First-principles data

Task: estimate the r2SCAN result for tetragonal Cs$_{3}$O$_{4}$F (I4/mmm).
Answer: cell volume V 388.0 Å³ and number of atoms in the cell 16